Crystal; Symmetry; Case; Method; Result; expt.
trigonal TaTiMoP3; P3m1; -; DFT-PBEsol; "mass density 7.813 g/cm3; mean distance to the closest neighbouring atom 2.464 Å; length of lattice vector a 3.228 Å; unit cell dimension c 9.836 Å; mean Ti-site bond distance (CN = 6) 2.490 Å"; -
cubic K2Cd3Tl; P4_332; -; DFT-r2SCAN; "mass density 5.67 g/cm3; energy relative to the most stable decomposition products 38 meV per atom; crystal binding energy relative to isolated atoms 1.26 eV atom⁻¹; N(EF) 0.57 per eV per atom"; -
tetragonal Zr3Pt2; P4_2/mnm; -; DFT-r2SCAN; "mass density 11.15 g/cm3; energy relative to the most stable decomposition products 44 meV per atom; crystal binding energy relative to isolated atoms 6.62 eV atom⁻¹; N(EF) 1.11 per eV per atom"; -
hexagonal Ti2TaGaC2; P6_3/mmc; -; DFT-r2SCAN; "mass density 8.01 g/cm3; energy relative to the most stable decomposition products -29 meV per atom; N(EF) 0.34 per eV per atom"; -
tetragonal ZrNi4As2; P4_2/mnm; -; DFT-r2SCAN; "mass density 8.58 g/cm3; crystal binding energy relative to isolated atoms 4.86 eV atom⁻¹; N(EF) 0.74 per eV per atom"; -
tetragonal CsFe3O4; I-42d; -; r2SCAN+U; "mass density 3.55 g/cm3; energy relative to the most stable decomposition products 93 meV per atom"; -
tetragonal Pt4Se2SCl2; I-4m2; -; DFT-r2SCAN; mass density 8.80 g/cm3; -
orthorhombic Cs2IO4(O2); Cmmm; -; DFT-r2SCAN; "mass density 4.87 g/cm3; crystal binding energy relative to isolated atoms 2.96 eV atom⁻¹; N(EF) 0.26 per eV per atom"; -
orthorhombic K4S3Cl2; Pnma; -; r2SCAN+rVV10; "mass density 2.10 g/cm3; energy relative to the most stable decomposition products 23 meV per atom; crystal binding energy relative to isolated atoms 3.26 eV atom⁻¹"; -
tetragonal CuMnF6; I4/mmm; -; DFT-r2SCAN; "mass density 3.55 g/cm3; crystal binding energy relative to isolated atoms 3.87 eV atom⁻¹"; -
tetragonal Ho2Pd2Cd; P4/mbm; -; DFT-r2SCAN; "mass density 10.14 g/cm3; energy relative to the most stable decomposition products -17 meV per atom; N(EF) 0.66 per eV per atom"; -
tetragonal Li2EuGeS4; I-42m; -; r2SCAN+rVV10; "mass density 3.77 g/cm3; energy relative to the most stable decomposition products -27 meV per atom; crystal binding energy relative to isolated atoms 4.18 eV atom⁻¹"; density 3.694 g/cm³ (tetragonal, 173 K, calculated from X-ray cell)
monoclinic RbFeTe2; C2/c; -; r2SCAN+rVV10; "mass density 4.73 g/cm3; energy relative to the most stable decomposition products -13 meV per atom; crystal binding energy relative to isolated atoms 3.32 eV atom⁻¹"; -
Ca3Ir(CN)3; P63/m; -; DFT-r2SCAN; "mass density 4.03 g/cm3; energy relative to the most stable decomposition products 13 meV per atom; crystal binding energy relative to isolated atoms 5.81 eV atom⁻¹"; -
cubic ScVCrSn; F-43m; -; r2SCAN+rVV10; "mass density 6.18 g/cm3; crystal binding energy relative to isolated atoms 4.43 eV atom⁻¹"; -
rock-salt yttrium monosulfide; -; +2% uniaxial deformation along [110]; DFT-PBEsol; "mass density 4.912 g/cm3; mean distance to the closest neighbouring atom 2.728 Å; shortest S–neighbor distance in the first coordination shell 2.728 Å; longest S bond length in the first coordination shell 2.738 Å; average Poisson strain -0.739 %"; unstrained YS (cubic, Fm-3m): density 4.92 g/cm³
cubic GdMgTl2; Fm-3m; -; DFT (LDA); "mass density 10.21 g/cm3; N(EF) 0.61 per eV per atom"; -
Ta3C2N; P63/mmc; -; DFT-r2SCAN; "mass density 14.62 g/cm3; energy relative to the most stable decomposition products 19 meV per atom; crystal binding energy relative to isolated atoms 8.21 eV atom⁻¹; N(EF) 0.14 per eV per atom"; -
layered LiMoO2; R-3m; -; DFT-r2SCAN; "mass density 6.30 g/cm3; crystal binding energy relative to isolated atoms 5.23 eV atom⁻¹; N(EF) 0.23 per eV per atom"; -
NaCuI2; I-42d; -; DFT-r2SCAN; "mass density 4.09 g/cm3; energy relative to the most stable decomposition products 68 meV per atom; crystal binding energy relative to isolated atoms 2.65 eV atom⁻¹"; -
orthorhombic VCr; Cmmm; -; DFT-r2SCAN; "mass density 6.69 g/cm3; energy relative to the most stable decomposition products 64 meV per atom; crystal binding energy relative to isolated atoms 4.02 eV atom⁻¹; N(EF) 1.06 per eV per atom"; -
Hf2Sn2S5; C2/m; -; r2SCAN+rVV10; "mass density 5.74 g/cm3; energy relative to the most stable decomposition products 113 meV per atom; crystal binding energy relative to isolated atoms 5.18 eV atom⁻¹; N(EF) 0.08 per eV per atom"; -
orthorhombic SrCuInS3; Cmcm; -; r2SCAN+rVV10; "mass density 4.89 g/cm3; energy relative to the most stable decomposition products 59 meV per atom; crystal binding energy relative to isolated atoms 4.18 eV atom⁻¹"; -
Li2V3Os3; R32; -; DFT-r2SCAN; "mass density 11.99 g/cm3; crystal binding energy relative to isolated atoms 5.19 eV atom⁻¹; N(EF) 0.525 per eV per atom"; -